{"compound": "ScIn3Zn2N2", "space_group": "Amm2, orthorhombic", "method": "PET-MAD-S 1.6 (machine-learned potential)", "cell volume (16 atoms) [Å³]": 269.2}
{"compound": "InGaS2", "space_group": "P-6m2, hexagonal", "method": "optB86b-vdW", "cell volume [Å³]": 192.8, "number of formula units Z": 2, "volume per atom [Å³]": 24.10}
{"compound": "MgTiB4", "space_group": "Pmmm, orthorhombic", "method": "SevenNet-0 (machine-learned potential)", "cell volume (Z = 1) [Å³]": 53.40}
{"compound": "Ca2AgCd", "space_group": "Fm-3m, cubic", "method": "r2SCAN", "cell volume [Å³]": 422.9, "number of formula units Z": 4}
{"compound": "BaAgAuTe2", "space_group": "Cmme, orthorhombic", "method": "r2SCAN+SOC", "cell volume (Z = 4) [Å³]": 609.4}
{"compound": "AuAlBrI3", "space_group": "P1, triclinic", "method": "r2SCAN+D3(BJ)", "remark": "doubtful: this method may have relaxed the cell to another structure than the given one", "cell volume [Å³]": 229.4, "number of formula units Z": 1}
{"compound": "SnSiSe4", "space_group": "C2, monoclinic", "method": "SevenNet-l3i5 (machine-learned potential)", "cell volume [Å³]": 812.8, "number of formula units Z": 4}
{"compound": "Co3Fe", "space_group": "Pm-3m", "method": "PBEsol", "cell volume (Z = 1) [Å³]": 42.40, "volume per atom [Å³]": 10.60}
{"compound": "Li2PdAl", "space_group": "F-43m, cubic", "method": "AM05", "cell volume (Z = 4) [Å³]": 220.4, "volume per atom [Å³]": 13.77}
{"compound": "SnPb3Se2Te2", "space_group": "Pm, monoclinic", "method": "SevenNet-0 (machine-learned potential)", "cell volume (Z = 1) [Å³]": 260.6}
{"compound": "Ir2ZnGe", "space_group": "Fm-3m, cubic", "method": "rev-vdW-DF2", "cell volume (16 atoms) [Å³]": 225.7}
{"compound": "Mg6CdZnTe8", "space_group": "P4/mmm, tetragonal", "method": "PBEsol", "cell volume [Å³]": 409.5, "number of formula units Z": 1}